Computed values

VWB2 in Amm2
functional: r²SCAN
interband part of Im ε(ω) at a photon energy of 3 eV: 13
interband part of Im ε(ω) at a photon energy of 5 eV: 12

SrYSi3 in Cmcm
functional: r²SCAN
interband part of Im ε(ω) at a photon energy of 3 eV: 12
interband part of Im ε(ω) at a photon energy of 5 eV: 9.2

Pd8Bi4Se in Pmm2
functional: r²SCAN
interband part of Im ε(ω) at a photon energy of 0.5 eV: 101
interband part of Im ε(ω) at a photon energy of 0.75 eV: 70
interband part of Im ε(ω) at a photon energy of 1 eV: 50
interband part of Im ε(ω) at a photon energy of 1.25 eV: 39
interband part of Im ε(ω) at a photon energy of 1.5 eV: 27
interband part of Im ε(ω) at a photon energy of 2 eV: 20

Ag3BiO4 in P-43n
functional: r²SCAN
interband part of Im ε(ω) at a photon energy of 0.5 eV: 30
interband part of Im ε(ω) at a photon energy of 0.75 eV: 13
interband part of Im ε(ω) at a photon energy of 1 eV: 5.1
interband part of Im ε(ω) at a photon energy of 1.25 eV: 0.81
interband part of Im ε(ω) at a photon energy of 1.5 eV: 1.5
interband part of Im ε(ω) at a photon energy of 2 eV: 2.0

LiCu2Ge in Fm-3m
functional: r²SCAN
interband part of Im ε(ω) at a photon energy of 3 eV: 16
interband part of Im ε(ω) at a photon energy of 5 eV: 6.3

Sc5CuIn4 in P4/mmm
functional: r²SCAN
interband part of Im ε(ω) at a photon energy of 0.5 eV: 46
interband part of Im ε(ω) at a photon energy of 0.75 eV: 31
interband part of Im ε(ω) at a photon energy of 1 eV: 25
interband part of Im ε(ω) at a photon energy of 1.25 eV: 21
interband part of Im ε(ω) at a photon energy of 1.5 eV: 17
interband part of Im ε(ω) at a photon energy of 2 eV: 16

NbIr5Al4 in P4/mmm
functional: r²SCAN
interband part of Im ε(ω) at a photon energy of 3 eV: 15
interband part of Im ε(ω) at a photon energy of 5 eV: 11

CrB-type YGe
functional: r²SCAN
interband part of Im ε(ω) at a photon energy of 3 eV: 15
interband part of Im ε(ω) at a photon energy of 5 eV: 9.8

Ba2Sr3Zn2 in Cmmm
functional: r²SCAN
interband part of Im ε(ω) at a photon energy of 3 eV: 4.4
interband part of Im ε(ω) at a photon energy of 5 eV: 2.4

Ti6BP2 in P-62m
functional: r²SCAN
interband part of Im ε(ω) at a photon energy of 0.5 eV: 47
interband part of Im ε(ω) at a photon energy of 0.75 eV: 41
interband part of Im ε(ω) at a photon energy of 1 eV: 38
interband part of Im ε(ω) at a photon energy of 1.25 eV: 36
interband part of Im ε(ω) at a photon energy of 1.5 eV: 33
interband part of Im ε(ω) at a photon energy of 2 eV: 24

HfIr3Al2 in P4/mmm
functional: r²SCAN
interband part of Im ε(ω) at a photon energy of 0.5 eV: 20
interband part of Im ε(ω) at a photon energy of 0.75 eV: 12
interband part of Im ε(ω) at a photon energy of 1 eV: 6.4
interband part of Im ε(ω) at a photon energy of 1.25 eV: 5.2
interband part of Im ε(ω) at a photon energy of 1.5 eV: 6.9
interband part of Im ε(ω) at a photon energy of 2 eV: 15

TaW3 in Cmmm
functional: r²SCAN
interband part of Im ε(ω) at a photon energy of 3 eV: 19
interband part of Im ε(ω) at a photon energy of 5 eV: 20